{"formula": "CoCu3In2", "sg": "Cm", "xc": "HSEsol", "remark": "another spin order may be lower", "net moment per formula unit [μB]": 1.65}